## Ta3S4 [C2/m]
DFT-r2SCAN results
elastic constant (C44): 84.1 GPa
elastic constant (C55): 87.3 GPa
elastic constant (C66): 77.2 GPa
elastic constant (C15): -9.7 GPa
elastic constant (C25): 27.2 GPa
elastic constant (C35): 25.6 GPa

## PaYS4 [C2/m]
r2SCAN+rVV10 results
mean electron effective mass: 5.10 m_e